Calculated properties

[Boltzmann equation in r²SCAN+rVV10] Hf1 Ra1 Se3 (Pnma), temperature: 300: average κ_lat (r2SCAN+vdW, 300 K) = 0.93 W/(m·K), κ_lat along the lowest-conductivity axis (T = 300 K, BTE, r²SCAN) = 0.48 W/(m·K), ratio of maximum to minimum directional lattice thermal conductivity at 300 K from the Boltzmann transport equation with the r2SCAN functional = 3.73, ⟨Γ/ω⟩ (phonon BTE, r2SCAN, 300 K) = 5.68 %, Wigner coherence term as a fraction of the total lattice thermal conductivity at 300 K (r2SCAN, Boltzmann transport) = 21.43 %